Mg6ZnMnO8 (P4/mmm), at 300 K by r2SCAN+U -> lattice thermal conductivity (a) 21 W/(m K), lattice thermal conductivity (b) 21 W/(m K), lattice thermal conductivity (c) 21 W/(m K)
Y3BiS6 (R-3), calculated at 600 K by r2SCAN+rVV10 -> lattice thermal conductivity (a) 1.7 W/(m K), lattice thermal conductivity (b) 1.7 W/(m K), lattice thermal conductivity (c) 1.7 W/(m K)
KZnCrF6 (P-31c), at 300 K by r2SCAN+U -> lattice thermal conductivity (a) 2.7 W/(m K), lattice thermal conductivity (b) 2.7 W/(m K), lattice thermal conductivity (c) 0.96 W/(m K)
LaNiTeO6 (C2), calculated at 300 K by r2SCAN+U -> lattice thermal conductivity (a) 6.3 W/(m K), lattice thermal conductivity (b) 6.2 W/(m K), lattice thermal conductivity (c) 6.1 W/(m K)
Pd9Si2 (Pnma), calculated at 300 K by DFT-r2SCAN (remark: metallic, and in good metals electrons carry most of the heat; the lattice part leaves out scattering by electrons, so may be too high) -> lattice thermal conductivity 1.4 W/(m K), isotopically pure lattice thermal conductivity 1.4 W/(m K), lattice thermal conductivity in 100 nm grains 1.2 W/(m K), lattice thermal diffusivity 0.53 mm²/s, isochoric heat capacity 2.68 MJ/(m³ K), heat capacity weighted anharmonic linewidth percent of frequency 3.8
half-Heusler TiIrSb, calculated at 300 K by DFT-r2SCAN -> lattice thermal conductivity 22 W/(m K), isotopically pure lattice thermal conductivity 22 W/(m K), lattice thermal conductivity in 100 nm grains 11 W/(m K), lattice thermal diffusivity 11 mm²/s, isochoric heat capacity 2.01 MJ/(m³ K), heat capacity weighted anharmonic linewidth percent of frequency 0.44
CuAlTe2 (I-42d), at 300 K by r2SCAN+rVV10 -> lattice thermal conductivity 11 W/(m K), isotopically pure lattice thermal conductivity 11 W/(m K), lattice thermal conductivity in 100 nm grains 4.5 W/(m K), lattice thermal diffusivity 7.7 mm²/s, isochoric heat capacity 1.44 MJ/(m³ K), heat capacity weighted anharmonic linewidth percent of frequency 0.93 [experimental value: thermal conductivity = 0.0325 W/(cm K) (chalcopyrite)]
Al2(SeO3)3 (P6_3/m), calculated at 600 K by DFT-r2SCAN -> lattice thermal conductivity (a) 1.5 W/(m K), lattice thermal conductivity (b) 1.5 W/(m K), lattice thermal conductivity (c) 5.6 W/(m K)